Formula & Space group & Theory & Result \\
\hline
Ga3InN2Sb2 & Cm, #8 & r²SCAN & cell volume V 316.7 Å³; number of formula units Z 2 \\
GaRhLi2O4 & P-3m1, #164 & r²SCAN & cell volume V (8 atoms) 91.40 Å³; volume per atom 11.43 Å³ \\
CaH4Se2Br2 & C2/m & r²SCAN & cell volume V 416.2 Å³; number of atoms in the cell 18; volume per atom 23.12 Å³ \\
InScTe2 & R-3m, #166 & PET-OMAD-S (machine-learned potential) & cell volume V (hexagonal axes, Z = 3) 349.0 Å³ \\
Tl3Y2LaSe6 & C2/m, #12 & SevenNet-l3i5 (machine-learned potential) & cell volume V (Z = 2) 737.7 Å³; volume per atom 30.74 Å³ \\
Bi4Pb7Se13 & C2/m, #12 & GGA-PBEsol & cell volume V 1370 Å³; number of atoms in the cell 48 \\
Ag2InAlTe4 & I-4 & r²SCAN & cell volume V 517.8 Å³; number of atoms in the cell 16 \\
Sn3Fe3Ru3TiHf2 & Imm2, #44 & GGA-PBEsol & cell volume V (24 atoms) 360.1 Å³ \\
ZrNbAl2Ga2 & Imm2 & SCAN+rVV10 & cell volume V 192.7 Å³; number of atoms in the cell 12 \\
NiAs-type PtSb & P63/mmc, #194 & r²SCAN & cell volume V 83.68 Å³; number of formula units Z 2; volume per atom 20.92 Å³ \\
Au2Ag2CaSrSi4 & C222, #21 & mBEEF & cell volume V (20 atoms) 383.6 Å³ \\
LuZnPO8S & I-4m2, #119 & r²SCAN & cell volume V 265.9 Å³; number of atoms in the cell 24 \\
In3AlP2As2 & Pm, #6 & PET-OMAD-S (machine-learned potential) & cell volume V 202.6 Å³; number of formula units Z 1; volume per atom 25.32 Å³ \\
AlYO3 & Imma, #74 & SevenNet-0 (machine-learned potential) & cell volume V 208.8 Å³; number of formula units Z 4 \\
CuNiBaSi & P63mc, #186 & r²SCAN & cell volume V 163.4 Å³; number of atoms in the cell 8; volume per atom 20.42 Å³ \\
MgCu2SiSSe3 & Cm & HSE & cell volume V 341.5 Å³; number of formula units Z 2 \\